First-principles data

Formula, Symmetry, Case, Theory, Remark, Result
LuHI2, P63/mmc, -, PET-OMat-S+D3(BJ) (machine-learned potential), -, softest optical mode frequency at q = 0 (negative if unstable) 14.12 cm⁻¹
Ca2Pt2Al, Immm, -1.5% uniaxial strain along [001], r²SCAN, -, lattice parameter a 4.148 angstrom; unit cell dimension b 5.714 angstrom; lattice constant c 8.901 angstrom; D_calc 7.828 g/cc; mean NN distance 2.739 angstrom; shortest Al–neighbor distance in the first coordination shell 2.527 angstrom
NaBNH5, Pbca, -, r²SCAN+rVV10, -, E_above_hull 36 meV/atom; cohesive energy 3.41 eV per atom; D_calc 1.24 g/cc
CsNaTiO3, Cmcm, Mg on Na's site, r²SCAN with HSE06 band edges, further charges may be stable, "ZPL for capture of a valence-band hole (initial charge state 0) 4.18 eV; reorganisation energy λ for hole capture by a centre of charge 0 0.97 eV; average vibrational quantum for hole capture by a center of charge 0 70 meV; Huang–Rhys factor (lower bound) for hole capture in the 0 charge state 13.9; classical NMP hole-capture barrier (initial charge state 0) 2.65 eV; free-to-bound emission peak (radiative hole capture, initial q = 0) 3.21 eV"